Within GGA-PBE, GeHfO4 (Cmmm, #65) is found to have a unit cell volume (12 atoms) of 135.2 Å³.

Bi2S7Sr2 (Imma, #74) was studied in SevenNet-0 (machine-learned potential), where its cell volume (Z = 4) equals 1170 Å³.

Within r²SCAN+D3(BJ), S2SeY4 (R-3m, #166) is found to have a volume of the conventional unit cell (hexagonal axes, Z = 3) of 500.3 Å³.

Within LDA, Sb3Se2 (R-3m) is found to have a volume of the conventional unit cell (hexagonal axes, 15 atoms) of 395.8 Å³ and a volume per atom of 26.39 Å³.